Simulation summary

compound; symmetry; theory; result
tetragonal MgHg4Te5; I-4m2; r²SCAN; "unit cell volume 703.2 Å³; number of formula units Z 2"
tetragonal Sr2CaAg2; P4/mbm; r²SCAN; "unit cell volume 328.3 Å³; number of formula units Z 2; volume per atom 32.83 Å³"
rhombohedral Fe3Mo5N8; R3m; r²SCAN; unit cell volume (hexagonal axes, Z = 3) 470.9 Å³
monoclinic InTaO4; -; HSE; "unit cell volume (Z = 2) 144.8 Å³; volume per atom 12.06 Å³"
tetragonal AgIn3As2S2; P-4m2; optPBE-vdW; unit cell volume (Z = 1) 222.4 Å³
hexagonal Zr2SbP; P63/mmc; PET-OMAD-S (machine-learned potential); "unit cell volume 164.8 Å³; number of formula units Z 2"
tetragonal Sc2IrAl; P4/mmm; r²SCAN; "unit cell volume 71.73 Å³; number of atoms in the cell 4"
trigonal Ca2MgTe3; P-3m1; SCAN+rVV10; "unit cell volume 180.5 Å³; number of atoms in the cell 6"